Crystal & Space group & Method & Result \\
\hline
Pt3Ag2 & C2/m & HSE06 & unit cell volume 158.5 Å³; number of atoms in the cell 10 \\
hexagonal NiSe & - & PBE & cell volume V (4 atoms) 62.00 Å³ \\
PbZn$_{4}$S$_{5}$ & I$\bar{4}$m2 & PET-OMat-S (machine-learned potential) & cell volume 455.1 Å³; number of atoms in the cell 20 \\
TiMoN$_{2}$ & P6$_{3}$/mmc & RPBE & unit-cell volume 80.82 Å³; number of atoms in the cell 8 \\